Computed values

With r2SCAN, we obtain for half-Heusler YPdBi [F-43m] a unit cell volume (Z = 4) of 298.9 Å³.
Calculations on Ni3SnN [Pm-3m] with HSE06 yield a unit cell volume (Z = 1) of 57.23 Å³.
With r²SCAN+rVV10, we obtain for Zn2Sn2SbP3 [C2] a unit cell volume of 388.8 Å³ and a number of formula units Z of 2.
Calculations on zinc-blende ZnTe with r2SCAN yield a unit cell volume of 229.0 Å³ and a number of formula units Z of 4.
With MACE-MPA-0 (machine-learned potential), we obtain for Li3TaO4 [I-43m] a unit cell volume of 616.8 Å³ and a number of atoms in the cell of 64.
Calculations on Al2NiTb [Cmcm] with r2SCAN yield a unit cell volume of 284.5 Å³ and a number of formula units Z of 4.
Calculations on Gd2B [R-3m] with r2SCAN yield a unit cell volume (hexagonal axes) of 229.0 Å³ and a number of formula units Z of 3.
With MACE-MPA-0 (machine-learned potential), we obtain for Y4Al2SnPbSi4 [P-1] a unit cell volume (12 atoms) of 260.0 Å³ and a volume per atom of 21.67 Å³.